crystal & symmetry & method & inverse range of the screening [Å⁻¹] \\
\hline
CaB2S4 & I-4, #82 & a fit to the RPA's screening (on r²SCAN's bands) & 1.32 \\
sodium calcium gallium nitride (NaCaGaN2) & P2/m, #10 & a fit to the RPA's screening (on r²SCAN's bands) & 1.32 \\
radium barium iodide (Ra2BaI6) & I4/mmm, #139 & a fit to the RPA's screening (on r²SCAN's bands) & 1.15 \\
ordered LiSr0.5Ca0.5H3 & R32, #155 & a fit to the RPA's screening (on r²SCAN's bands) & 1.25 \\
Ag2In2GeS6 & Cc, #9 & a fit to the RPA's screening (on r²SCAN's bands) & 1.25 \\